DFT results

Q: What does r2SCAN+U give for Fe₃O₄ (C2/m, No. 12)?
A: The net magnetization μ₀M with unconstrained spin directions is 0.40 T and the net magnetic moment per magnetic atom with unconstrained spin directions is 0.87 μB.